When TaNbAsP3 (P1) is calculated with r2SCAN, the mean interatomic distance between phosphorus and its 6 nearest neighbouring atoms is 2.637 angstrom.